Task: estimate the r²SCAN+U shifted to the HSE06 gap result for NiRbFr2F6 [I4/mmm, tetragonal].
Answer: long-wavelength index of refraction 1.59, ε_inf 2.51, refractive index n (λ = 589 nm) 1.60, long-wavelength birefringence 0.059, birefringence Δn at 589 nm 0.068 and V-number 44

Q: What does r²SCAN shifted to the HSE06 gap give for InTlLi2F6 [R-3, rhombohedral]?
A: The long-wavelength index of refraction is 1.56, the ε_inf is 2.42, the refractive index n (λ = 589 nm) is 1.58, the long-wavelength birefringence is 0.002, the birefringence Δn at 589 nm is 0.001 and the V-number is 41.

Q: What does r²SCAN+rVV10 shifted to the HSE06 gap give for C17H15N2O2 [Cc, monoclinic]?
A: The long-wavelength index of refraction is 1.91, the ε_inf is 3.63, the refractive index n (λ = 589 nm) is 2.02, the long-wavelength birefringence is 0.529, the birefringence Δn at 589 nm is 0.701 and the lowest photon energy with direct absorption coefficient α_dir ≥ 1 μm⁻¹ is 3.09 eV.

Q: What does r²SCAN+rVV10 shifted to the HSE06 gap give for DyGdCCl2 [P3m1, trigonal]?
A: The long-wavelength index of refraction is 2.64, the ε_inf is 6.99, the refractive index n (λ = 589 nm) is 2.43, the long-wavelength birefringence is 0.413, the birefringence Δn at 589 nm is 0.150 and the lowest photon energy with direct absorption coefficient α_dir ≥ 1 μm⁻¹ is 1.31 eV.

Task: estimate the r²SCAN shifted to the HSE06 gap result for MgCo2S4 [Fd-3m].
Answer: long-wavelength index of refraction 2.92, ε_inf 8.53, refractive index n (λ = 589 nm) 3.29, lowest photon energy with direct absorption coefficient α_dir ≥ 1 μm⁻¹ 2.63 eV, theoretical offset of the absorption onset above the band gap 0.70 eV and lowest photon energy with direct absorption coefficient α_dir ≥ 10 μm⁻¹ 2.79 eV

Q: What does r²SCAN shifted to the HSE06 gap give for WMgSr2O6 [P2_1/c, monoclinic]?
A: The long-wavelength index of refraction is 2.04, the ε_inf is 4.17, the refractive index n (λ = 589 nm) is 2.10, the long-wavelength birefringence is 0.007, the birefringence Δn at 589 nm is 0.007 and the V-number is 27.

Task: estimate the r²SCAN+rVV10 shifted to the HSE06 gap result for CaNaRb2Br5 [Cmc2_1, orthorhombic].
Answer: long-wavelength index of refraction 1.69, ε_inf 2.86, refractive index n (λ = 589 nm) 1.72, long-wavelength birefringence 0.015, birefringence Δn at 589 nm 0.016 and V-number 36

Q: What does r²SCAN shifted to the HSE06 gap give for Al2WO6 [P-31m]?
A: The long-wavelength index of refraction is 2.20, the ε_inf is 4.86, the refractive index n (λ = 589 nm) is 2.29, the long-wavelength birefringence is 0.102, the birefringence Δn at 589 nm is 0.137 and the V-number is 18.

Q: What does r²SCAN+rVV10 shifted to the HSE06 gap give for CrCuSrTe3 [P2_1/m, monoclinic]?
A: The long-wavelength index of refraction is 3.34, the ε_inf is 11.2, the refractive index n (λ = 589 nm) is 3.64, the long-wavelength birefringence is 0.341, the birefringence Δn at 589 nm is 0.584 and the lowest photon energy with direct absorption coefficient α_dir ≥ 1 μm⁻¹ is 0.73 eV.

Q: What does r²SCAN+rVV10 shifted to the HSE06 gap give for AsSeCl [P3m1, trigonal]?
A: The long-wavelength index of refraction is 3.20, the ε_inf is 10.2, the refractive index n (λ = 589 nm) is 3.86, the long-wavelength birefringence is 0.390, the birefringence Δn at 589 nm is 0.750 and the lowest photon energy with direct absorption coefficient α_dir ≥ 1 μm⁻¹ is 1.81 eV.

Task: estimate the r²SCAN+U shifted to the HSE06 gap result for Tl2W3MoO12 [C2/m].
Answer: long-wavelength index of refraction 2.47, ε_inf 6.11, refractive index n (λ = 589 nm) 2.65, long-wavelength birefringence 0.182, birefringence Δn at 589 nm 0.453 and lowest photon energy with direct absorption coefficient α_dir ≥ 1 μm⁻¹ 1.53 eV

Q: What does r²SCAN+rVV10 shifted to the HSE06 gap give for SnSHI [C2/m, monoclinic]?
A: The long-wavelength index of refraction is 2.63, the ε_inf is 6.91, the refractive index n (λ = 589 nm) is 2.93, the long-wavelength birefringence is 0.195, the birefringence Δn at 589 nm is 0.316 and the lowest photon energy with direct absorption coefficient α_dir ≥ 1 μm⁻¹ is 2.33 eV.

Q: What does r²SCAN+rVV10 shifted to the HSE06 gap give for Ac2SrS4 [I-42d, tetragonal]?
A: The long-wavelength index of refraction is 2.41, the ε_inf is 5.81, the refractive index n (λ = 589 nm) is 2.53, the long-wavelength birefringence is 0.010, the birefringence Δn at 589 nm is 0.012 and the V-number is 16.

Q: What does r²SCAN shifted to the HSE06 gap give for CuRb3O2 [P2_1/c, monoclinic]?
A: The long-wavelength index of refraction is 1.77, the ε_inf is 3.13, the refractive index n (λ = 589 nm) is 1.82, the long-wavelength birefringence is 0.020, the birefringence Δn at 589 nm is 0.024 and the V-number is 19.

Q: What does r²SCAN+U shifted to the HSE06 gap give for MoSc2CaO6 [P1, triclinic]?
A: The long-wavelength index of refraction is 2.12, the ε_inf is 4.50, the refractive index n (λ = 589 nm) is 2.23, the long-wavelength birefringence is 0.111, the birefringence Δn at 589 nm is 0.163 and the lowest photon energy with direct absorption coefficient α_dir ≥ 1 μm⁻¹ is 2.17 eV.

Q: What does r²SCAN shifted to the HSE06 gap give for SrZn2Ti2O7 [Imm2]?
A: The long-wavelength index of refraction is 2.04, the ε_inf is 4.14, the refractive index n (λ = 589 nm) is 2.09, the long-wavelength birefringence is 0.085, the birefringence Δn at 589 nm is 0.105 and the V-number is 29.